| Crystal | Space group | Theory | Result |
|---|---|---|---|
| strontium cadmium arsenide Sr₂CdAs₂ | Cmc2₁ | r2SCAN + spin-orbit coupling | valence split off energy 0.22 eV; valence spin splitting 0.00 meV; valence spin splitting coefficient α 0.11 eV Å; conduction spin splitting 0.00 meV; conduction spin splitting coefficient α 0.06 eV Å |
| Ca₄SbTe₂I | I4/mmm | r2SCAN + spin-orbit coupling | valence split off energy 0.61 eV; valence spin splitting 0.00 meV; valence spin splitting coefficient α 0.00 eV Å; conduction spin splitting 0.00 meV; conduction spin splitting coefficient α 0.00 eV Å |
| sodium titanium phosphide Na₈TiP₄ | Fd3̄m | r2SCAN + spin-orbit coupling | valence split off energy 0.023 eV; valence spin splitting 0.00 meV; valence spin splitting coefficient α 0.00 eV Å; conduction spin splitting 0.00 meV; conduction spin splitting coefficient α 0.00 eV Å |
| Ga7AlSb8 | F-43m | r2SCAN + spin-orbit coupling | valence split off energy 0.70 eV; valence spin splitting 0.00 meV; conduction spin splitting 0.00 meV |
| ZnCu₂SiTe₂S₂ | C2 | r2SCAN + spin-orbit coupling | valence split off energy 0.23 eV; valence spin splitting 33 meV; valence spin splitting coefficient α 0.32 eV Å; conduction spin splitting 0.00 meV; conduction spin splitting coefficient α 0.27 eV Å |
| thallium magnesium chloride Tl₆MgCl₈ | Fm3̄m | r2SCAN + spin-orbit coupling | valence split off energy 0.017 eV; valence spin splitting 0.00 meV; valence spin splitting coefficient α 0.00 eV Å; conduction spin splitting 0.00 meV; conduction spin splitting coefficient α 0.00 eV Å |
| TaFeOsGa | F-43m | r2SCAN + spin-orbit coupling | valence split off energy 0.015 eV; valence spin splitting 10 meV; conduction split off energy 0.13 eV; conduction spin splitting 0.00 meV; conduction spin splitting coefficient α 0.05 eV Å |